DFT results

Crystal, Space group, Method, Frequency of the strongest IR mode [cm^-1], Absolute infrared intensity of the most intense band [km/mol], Summed IR intensity ΣI_IR [km/mol], Frequency of the highest polar LO mode [cm^-1]
NbP2S6, P1, r2SCAN+rVV10 and HSE06, 585, 1125, 4931, 624
TiV2O6, Cm, r2SCAN+U and HSE06, 473, 3233, 15395, 934
YNiSb, F-43m, r2SCAN, 198, 289, 396, 210
Ag2BeSiTe4, I-4, r2SCAN+rVV10 and r2SCAN, 438, 671, 1727, 448
Lu5Y3O12, I212121, r2SCAN, 280, 2230, 15496, 621
Ba4Nd2Cu2O9, P-4n2, r2SCAN and PBEsol+U, 325, 3586, 11457, 599
ScGa2AlO6, C2/c, r2SCAN, 606, 1322, 7829, 816
NaY(CO3)F2, Pnma, r2SCAN, 1546, 1683, 4523, 1653
ZnFeGaO4, Imma, r2SCAN+U and HSE06, 362, 1074, 4880, 665
beta-GaSe, P63/mmc, r2SCAN+rVV10 and r2SCAN, 213, 259, 279, 252
SrGe3Se4, Pm, r2SCAN+rVV10 and r2SCAN, 149, 595, 2388, 254
Na3OsH7, P42/mnm, r2SCAN, 1515, 2838, 6750, 2187
MnGeN2, Pna21, r2SCAN and HSE06, 588, 687, 3519, 801
Ba2MnSnO6, Fm-3m, r2SCAN+U and HSE06, 513, 5057, 12064, 685
BaLaAgSeS2, Cmcm, r2SCAN+rVV10 and r2SCAN, 154, 522, 1863, 263
ZrSe2, P21/m, r2SCAN, 187, 483, 1173, 261
HgZnS2, P-4m2, r2SCAN, 210, 746, 1322, 307
Rb3GaO3, C2/m, r2SCAN, 590, 476, 2486, 644
perovskite SmCrO3, -, r2SCAN+U and HSE06, 393, 706, 4605, 716
Mg3BiSb, P3m1, r2SCAN+rVV10 and r2SCAN, 124, 910, 2409, 250
Sr4SnSe5, I4, r2SCAN+rVV10 and r2SCAN, 145, 557, 2372, 201
Cs2MnO4, Pnma, r2SCAN+U and HSE06, 848, 770, 2349, 941
double perovskite Ca3WO6, -, r2SCAN, 546, 1204, 10516, 748
CsMgH3, R-3m, r2SCAN, 680, 3755, 8845, 1205